First-principles data

- triclinic ordered Zr0.5Ti1.5B (P1), P1 ordered phase, 46% dissimilar pairs: OFR2 (remark: doubtful: it includes the strain energy of another functional's geometry) energy of formation -0.5 eV/atom